DFT results

crystal  symmetry  method  result
GeMoO4  I4_1/a  r2SCAN meta-GGA  calculated minimum direct energy gap 2.15 eV
lithium chromium fluoride Li2CrF6  P4_2/mnm  r2SCAN+U  calculated minimum direct energy gap 0.99 eV
Sc2Se2S  Pmmm  HSE06 hybrid DFT  calculated minimum direct energy gap 1.72 eV; ρ_calc 3.93 g/cm³; energy above the lowest-energy combination of other phases 36 meV per atom
ScSiB3O8  Pna2_1  r2SCAN meta-GGA  calculated minimum direct energy gap 4.21 eV